First-principles data

Crystal, Symmetry, Method, Result
C15 CsBi2, -, r²SCAN+rVV10, unit cell volume (24 atoms) 917.5 Å³; volume per atom 38.23 Å³
YAl2, Fd-3m, DFT (PBEsol), unit cell volume 475.9 Å³; number of formula units Z 8; volume per atom 19.83 Å³
CdGa2Se2Te2, C2, SCAN+rVV10, volume of the conventional unit cell 403.3 Å³; number of atoms in the cell 14
W2Si3O12, R-3c, DFT (r2SCAN), "volume of the conventional unit cell (hexagonal axes, 102 atoms) 1464 Å³"
Cd2PbSe2Te, P3m1, DFT (r2SCAN), volume of the conventional unit cell 203.1 Å³; number of formula units Z 1
TiSiC2, R3m, DFT-LDA, "unit cell volume (hexagonal axes, 12 atoms) 137.5 Å³"
Au4PbP10, R3m, PET-MAD-S 1.6 (machine-learned potential), "unit cell volume (hexagonal axes, 45 atoms) 925.6 Å³"
WOs, Pm-3m, DFT (r2SCAN), unit-cell volume 30.30 Å³; number of atoms in the cell 2